First-principles data

According to DFT (r2SCAN), the (10-10) surface of SmCuSn (space group P63mc) (ending in half a plane of Sm over CuSn) has a work function of 2.26 eV.
According to DFT (r2SCAN), La2Fe3Co (space group R-3m) has a colour CIELAB (L*) of 80, a colour CIELAB (a*) of 1, a colour CIELAB (b*) of 3 and a colour CIELAB (C*) of 3.
At the r2SCAN+U level, Li4PuO4 (space group C2/m) shows a volume of 11.8 Å³/atom.
At the r2SCAN+rVV10 level, HgCdTe₂(001) [zincblende (100)]/CaSc₂O₄(001) shows a work of separation of 0.50 J/m², a shortest distance across of 2.49 Å and an interface dipole of 0.36 eV.
At the r2SCAN+rVV10 level, BeCdGe₂P₄ (space group I4̄, #82) shows a density of 4.11 g/cm³, an energy above competing phases of 42 meV/atom and a cohesive energy of 3.65 eV/atom.
According to r2SCAN with HSE06 band edges, interstitial Zn in Zn4V2O9 (space group P21) has a unpaired electrons (charge +2) of 0.00, a unpaired electrons (charge +1) of 1 and a unpaired electrons (charge 0) of 2.
At the DFT-PBEsol level, Gd replacing Ru (GdRu) in pyrite-type RuO₂ (1 in every 8 substituted) shows a lattice constant a of 4.907 Å, a mean distance from the doped site to its 6 nearest neighbours of 2.234 Å and a change in volume per atom of 5.686 %.
According to DFT (r2SCAN), HfNbRu2 (space group Pmma) has a states at Fermi level with spin-orbit coupling of 0.72 per eV per atom and a cohesive energy with spin-orbit coupling of 6.69 eV/atom.